| Formula | Space group | Method | Result |
|---|---|---|---|
| Sn3Ru7 | No. 12 | GGA-PBEsol | volume of the unit cell (20 atoms) 305.2 Å³ |
| NiLuSi3 | No. 65 | BLYP | volume of the unit cell (Z = 4) 333.2 Å³ |
| Sr3B2N4 | No. 221 | r²SCAN | volume of the unit cell 445.2 Å³; number of atoms in the cell 27 |
| Ta3Te4 | P63/m | r²SCAN+rVV10 | volume of the unit cell 359.7 Å³; number of formula units Z 2; volume per atom 25.69 Å³ |
| gallium phosphide (GaP) | No. 136 | HSE | volume of the unit cell 171.6 Å³; number of atoms in the cell 8; volume per atom 21.45 Å³ |
| Lu2CS | R-3m | r²SCAN-L | volume of the unit cell (hexagonal axes) 208.7 Å³; number of formula units Z 3 |
| Cd2Hg2TeSSe2 | Pm | PET-OMAD-S (machine-learned potential) | volume of the unit cell (8 atoms) 232.0 Å³ |
| BiLi2SbS4 | No. 51 | DFT-LDA | volume of the unit cell (Z = 2) 324.2 Å³ |